Calculated properties

According to DFT (PBEsol), Mo2Re2S3Te5 (P3m1, trigonal) has a magnetic moment per formula unit of 0.26 μB. At the r2SCAN+U level, BaZnMoF7 (P21/c) shows a magnetic moment per formula unit of 0.00 μB.